Calculated properties

formula & symmetry & method & remark & result \\
\hline
Ag10InSn & C2/m & SCAN+rVV10 & - & unit cell volume 424.6 Å³; number of atoms in the cell 24 \\
SbF3 & Cmcm & PBEsol & doubtful: two programs disagree under PBEsol & unit cell volume (Z = 4) 228.5 Å³ \\